PBEsol run on AgBiZn [C2/m, #12], +2.4% biaxial strain in the (010) plane finished: density of states within about 0.2 eV of the Fermi level = 0.226 states/eV per atom, energy relative to the unstrained cell = 6.203 meV/atom, mean in-plane stress, positive in tension = 1.841 GPa